Computed values

At the HSE06 hybrid DFT level, a two-dimensional crystal of ordered SnSe₀.₅Te₀.₅ (remark: doubtful) shows an electron effective mass of 0.16 electron masses. At the r²SCAN+rVV10 level, amorphous Hf70Sr19Zr11 oxide (remark: a learned potential made the glass) shows a density of 7.83 g/cm³. At the r2SCAN meta-GGA level, AsSb₂Sc₅ (Pnma, #62) shows a nearest neighbours (Sc–As) of 2.67 Å and a nearest neighbours (Sc–Sb) of 2.93 Å. At the r²SCAN+rVV10 level, the (213̄0) CTeY₂ surface (P6₃/mmc, #194) shows a surface energy of 1.1 J/m². According to DFT (PBEsol), PtRh₄ (I4/m, #87) has a density of states within about 0.2 eV of the Fermi level of 1.410 states/eV per atom, a shear modulus (Hill average) of 160.8 GPa, a Young's modulus (Hill average) of 408.3 GPa, an elastic constant C11 of 484.4 GPa, an elastic constant C12 of 186.9 GPa and an elastic constant C13 of 214.5 GPa. At the r²SCAN+SOC level, B₂Ir₅Mg₂Ti (P4/mbm, #127) (remark: The undoped crystal's own electrons and holes change the coefficient by 10 μV/K or more up to 10²¹ per cm³ at 300 K, up to 10²¹ at 600 K and up to 10²¹ at 900 K, and the second set's often at heavier doping and lower temperature too. Those values hang on the overlap, and on giving electrons and holes the same relaxation time. r2SCAN can close a real gap) shows a undoped Seebeck coefficient (300 K) of 6 μV/K, a undoped Seebeck coefficient (600 K) of 11 μV/K and a undoped Seebeck coefficient (900 K) of 16 μV/K. At the r2SCAN meta-GGA level, AgAu₂Ta (P4/mmm, #123) (remark: metallic, and in good metals electrons carry most of the heat) shows a bulk over shear modulus of 3.41, a longitudinal sound speed of 3.64 km/s, a transverse sound speed of 1.67 km/s, a mean sound speed of 1.89 km/s, a Debye temperature of 217 K and a minimum lattice thermal conductivity of 0.58 W/(m K). At the r2SCAN meta-GGA level, MnSe₄Zn₃ (P4̄3m, #215) shows an elastic constant (C11) of 82.3 GPa, an elastic constant (C12) of 51.1 GPa and an elastic constant (C44) of 34.1 GPa. According to r2SCAN meta-GGA, α-BeH₂ (Ibam, #72) has a shear modulus of 26.4 GPa, a Young's modulus of 59.7 GPa, a Poisson ratio of 0.13, a density of 0.78 g/cm³, a hydrostatic bulk modulus of 25.8 GPa and a universal anisotropy index of 0.75. In experiments on BeH2 (amorphous), the density is 0.65 g/cm³ (298 K). According to r²SCAN with HSE06 band edges, S on N's site in spinel Sn3N4 (Fd-3m) (remark: further charges may be stable) has a transition level below conduction band (+1/0) of 0.01 eV. At the HSE06 hybrid DFT level, CrNaSe₂ (P3̄m1, #164) shows a largest spin moment on one atom of 3.165 μB. Measurements on CrNaSe2 (R-3m) find an ordered moment of 2.36 μB (for Cr, powder neutron diffraction). According to r2SCAN meta-GGA, CrFeV₆ (Cmmm, #65) has a field gradient Vzz (Cr) of 3.50 ×10²¹ V/m², a field gradient's asymmetry (Cr) of 0.07, a quadrupole coupling size (Cr) of 12.7 MHz, a highest NQR line (Cr) of 6.35 MHz, a field gradient Vzz (Fe) of 0.84 ×10²¹ V/m² and a field gradient's asymmetry (Fe) of 0.73. At the r²SCAN+rVV10 level, Ba2BiSb2 (Immm) shows an interband ε2 (3 eV) of 12 and an interband ε2 (5 eV) of 6.6. At the r²SCAN+SOC level, La2PTe (R-3m) shows a formation energy of -1.9 eV per atom. According to PBEsol+DMFT, CoZnSb (F-43m) has a largest lasting moment of a d shell in the paramagnet of 0.201 μB, a largest instantaneous moment of a d shell of 1.329 μB and a mass enhancement of the quasiparticles of 1.375. According to r2SCAN meta-GGA, AuCuTa (P4/nmm, #129) has a density of 15.40 g/cm³, a mean distance to the nearest neighbour of 2.732 Å, a lattice constant a of 2.796 Å, a lattice constant c of 12.18 Å and a mean distance from the Au site to its 12 nearest neighbours of 2.845 Å. At the r2SCAN meta-GGA level, CuGaIrZn (F4̄3m, #216) shows an electrons per atom (filled shells, Ga 4s) of 1.3, a band centre from the Fermi level (filled shells, Ga 4s) of -7.99 eV, an electrons per atom (filled shells, Ga 4p) of 2.7 and a band centre from the Fermi level (filled shells, Ga 4p) of -4.65 eV. According to r²SCAN+rVV10, C12H8BrClN2O4 (P-1) has an electron effective mass of 5.00 electron masses. According to r2SCAN meta-GGA, Cr₃IrRh₄ (I4/mmm, #139) has a field gradient Vzz (Rh) of -2.15 ×10²¹ V/m² and a field gradient's asymmetry (Rh) of 0.51. At the r²SCAN+rVV10 level, C₁₃H₁₀ClNO (P1̄, #2) shows a quadrupole coupling size (N) of 3.63 MHz, a highest NQR line (N) of 2.96 MHz, a field gradient Vzz (Cl) of 34.6 ×10²¹ V/m², a field gradient's asymmetry (Cl) of 0.10, a quadrupole coupling size (Cl) of 68.3 MHz and a highest NQR line (Cl) of 34.2 MHz. At the r²SCAN+rVV10 level, Br₆ScY (C2, #5) shows a mean Bader charge (Y) of 2.09 e, a mean Bader charge (Sc) of 1.92 e and a mean Bader charge (Br) of -0.67 e. According to N12, Ge₃IrLa (I4mm, #107) has a lowest optical phonon at the zone centre (negative if imaginary) of 98.43 cm⁻¹. At the r2SCAN meta-GGA level, CN₂Zn (R3̄m, #166) shows an energy above hull of 52 meV/atom, a cohesive energy of 4.76 eV/atom and a density of 4.13 g/cm³. According to GFN1-xTB (tight binding), GaIn₅P₆ (P3m1, #156) (-1% isotropic strain within the (0001) plane) has an energy relative to the unstrained cell of 2.104 meV/atom and a mean in-plane stress, positive in tension of -1.314 GPa.